First-principles data

## AgZnS2O8 (C2/m)
r²SCAN results
distance to the next valence band of its spin: 0.05 eV

## Cd(NO3)2·4H2O (Fdd2)
r²SCAN+rVV10 results
elastic constant (C11): 37.3 GPa
elastic constant (C12): 24.4 GPa
elastic constant (C13): 17.8 GPa
elastic constant (C22): 59.6 GPa
elastic constant (C23): 19.5 GPa
elastic constant (C33): 37.0 GPa

## CoPt14Cu (Amm2)
r²SCAN results
formation energy: -0.03 eV per atom

## In2CuSc6 (P-62m)
r²SCAN results
remark: metallic, and in good metals electrons carry most of the heat
bulk over shear modulus: 1.64
longitudinal sound speed: 5.28 km/s
transverse sound speed: 3.06 km/s
mean sound speed: 3.40 km/s
Debye temperature: 359 K
minimum lattice thermal conductivity: 0.80 W/(m K)

## Ca3BN3 (P63/m), temp. 600 K
r²SCAN results
lattice thermal conductivity: 4.1 W/(m K)
isotopically pure lattice thermal conductivity: 4.2 W/(m K)
lattice thermal conductivity in 100 nm grains: 3.2 W/(m K)
lattice thermal diffusivity: 1.6 mm²/s
isochoric heat capacity: 2.67 MJ/(m³ K)
heat capacity weighted anharmonic linewidth percent of frequency: 3.0

## Ti3Y2Si4 (P21/c)
r²SCAN results
bulk modulus: 117 GPa

## Ga5RhSc2 (I4/mmm)
r²SCAN results
interband ε2 (3 eV): 15
interband ε2 (5 eV): 9.3

## C18F16 (P-1)
r²SCAN+rVV10 results
electron mass (at 5° from a): 43 m_e

## MgLu2Se4 (Fd-3m)
r²SCAN+rVV10 results
field gradient's asymmetry (Se): 0.00

## V2TiSe6 (C2/m)
r²SCAN+SOC results
orbital moments (spins along [0.44 0 1], Ti): -0.002 μB
orbital moments (spins along [0.44 0 1], V): -0.019 μB
orbital moments (spins along b, Ti): 0.001 μB

## lutetium niobate (F-43m)
BEEF-vdW results
remark: without LO-TO splitting
highest zone-center phonon frequency: 936 cm⁻¹

## B2CS (I-42d), S_i
r²SCAN with HSE06 band edges results
unpaired electrons (charge +1): 1
unpaired electrons (charge 0): 0.00

## Au2AgHf (Fm-3m)
r²SCAN results
colour CIELAB (L*): 74
colour CIELAB (a*): 15
colour CIELAB (b*): 7
colour CIELAB (C*): 17

## Ga2ZnMg4 (R-3m)
r²SCAN results
unscreened plasma energy of free electrons: 6.01 eV
least unscreened plasma energy over polarisations: 5.93 eV
lowest plasmon: 12.36 eV
plasmonic quality −ε1/ε2 at 633 nm: 0.50
sunlight absorbed by an opaque piece: 29 %
daylight through a 10 nm film: 11 %

## Hf3Si2 on Si(111), with segregated Ga
r²SCAN results
interface energy: 1.00 J/m²

## PaGdBa2O6 (C2/m)
r²SCAN results
sizes of spin moments (with spin-orbit coupling, Gd): 6.82 μB
net spin moment (with spin-orbit coupling): 6.97 μB per formula unit